| crystal | space group | system | method | remark | result |
|---|---|---|---|---|---|
| monoclinic HfO₂ | #14 | F interstitial neighboring a Si-for-Hf substitution | r2SCAN | some electrons of Si_Hf–F_i(-3) may be the host's own; Si_Hf–F_i can rearrange into a lower defect | metastable (-2/-3) thermodynamic transition level above the valence band edge 4.40 eV |
| tetragonal Hf1 O4 Si1 | #141 | missing Hf atom neighboring a F-for-O substitution | r2SCAN | F_O–v_Hf(-5) has rearranged away from the named sites; the host may rearrange around F_O–v_Hf(-5); F_O–v_Hf(-5) may not be converged | metastable (-4/-5) thermodynamic transition level above the valence band edge 5.31 eV |
| zinc-blende GaP | F-43m | S on P's site next to Te on P's site | r2SCAN | the host may rearrange around S_P–Te_P(0) | metastable (+1/0) thermodynamic transition level above the valence band edge 1.16 eV |
| monoclinic Ga1 In1 O4 Zn1 | #10 | missing Zn atom neighboring a Hf-for-In substitution, an ordered alloy | PBE0 | - | metastable (0/-1) thermodynamic transition level above the valence band edge 1.25 eV |